Simulation summary

Compound; Symmetry; Method; Remark; Total moment μ_tot [μB per formula unit]
U3Ir2Si4; P-62m; DFT (r2SCAN); -; 0.00
BiCu3S3; P212121; DFT (r2SCAN); -; 0.00
Pt₂₄Sc₈B; Pm3̄m, cubic; DFT (r2SCAN); -; 0.00
Au₂GeTe₂Se; Imm2, orthorhombic; r²SCAN+rVV10; -; 0.00
VAlGaO₄; Imma, orthorhombic; r²SCAN+U; -; 0.00
Fe4CoNi15; P4/mmm; DFT (r2SCAN); another spin order may be lower; 25.60
Pr2PdHfO7; Imma; DFT (r2SCAN); 4f moments left out; 0.00
MgTi2Au; P21; DFT (r2SCAN); -; 0.0
Nb₄EuSrO₁₂; Amm2, orthorhombic; DFT (r2SCAN); -; 6.85
Co₄FeRe₃; I4/mmm, tetragonal; AM05; -; 0.00
NbKN₂; I4̄2d, tetragonal; B3LYP; -; 0.00
La2ZnCoO6; R-3; r²SCAN+U; -; 0.00
RuNbBa₂O₆; Fm3̄m, cubic; DFT (PBE); -; 1.00
ilmenite-type MnZnO₃; -; DFT (PBE); -; 0.00
TaAlNiO₆; Pbcn, orthorhombic; r²SCAN+U; -; 0.00
V₂In₂O₇; C2/m, monoclinic; DFT (r2SCAN); the magnetic order is undecided; 2.00
Cu₂TiCa; P4/mmm, tetragonal; DFT (LDA); -; 0.00
Ta₂HfMgO₈; C2/c, monoclinic; hybrid DFT (HSE06); -; 0.00
Al₄Mn₂Hf; I4/mmm, tetragonal; DFT (r2SCAN); another spin order may be lower; 5.22
YPtSb (yttrium platinum antimonide); F4̄3m, cubic; revTPSS; -; 0.00
TiHfC; P6₃/mmc, hexagonal; DFT (PBEsol); -; 0.00
CrSO₄; C2/c, monoclinic; mBEEF; other calculations of this phase find no net moment; 4.00
Sc₂IBr₂; C2/m, monoclinic; HSEsol; -; 0.00
MnReYbSb₂; P3m1, trigonal; SCAN; "doubtful; 4f moments left out; another spin order may be lower"; 2.75